Simulation summary

Zr5Se4 in I4/m by r²SCAN => volume 22.2 Å³/atom
C10H10Br8N2Sn in P-1 by r2SCAN+rVV10 => mean Bader charge (N) -1.34 e, mean Bader charge (H) 0.21 e, mean Bader charge (Sn) 1.81 e, mean Bader charge (C) 0.20 e, mean Bader charge (Br) -0.41 e
Tl2BrCl in Fm-3m by r2SCAN shifted to the HSE06 gap with spin–orbit coupling => direct absorption at 589 nm 0.00 per μm, efficiency of an ideal solar cell 0.5 μm thick by direct absorption 11.2 %
Mg2In2Sn in C2/c by r²SCAN => calculated band gap 0.00 eV
AgMg2InS4 in Pmn21 by HSE => volume 23.8 Å³/atom
Cs2CdGeTe4 in Fddd by r2SCAN+rVV10 => shear modulus 6 GPa, Young's modulus 16 GPa
xenotime erbium orthophosphate by r²SCAN => mean Bader charge (Er) 2.31 e, mean Bader charge (P) 3.89 e, mean Bader charge (O) -1.55 e
RaAuAmSe3 in Cmcm by r2SCAN+rVV10 => magnetic moment 1.00 μB/atom
Ho6PoO12 in R-3 by r²SCAN => formation energy -3.33 eV/atom
La4MnOSe6 in P63mc by r²SCAN => specific heat at 300 K 0.266 J/(g K)
Na2BaGa2O2N2 in P42/m by r²SCAN => formation energy -1.32 eV/atom
BiIn3Te2 in I4/mmm by r2SCAN+rVV10 => volume 29.8 Å³/atom